First-principles data

- AsCaCo2Ge [I4mm, tetragonal]: r²SCAN E above hull 48 meV atom⁻¹, energy of cohesion 4.17 eV atom⁻¹, density of states at the Fermi level 0.48 per eV per atom, unrenormalised electronic heat capacity coefficient 5.60 mJ/(mol K²), D_calc 6.28 g/cm³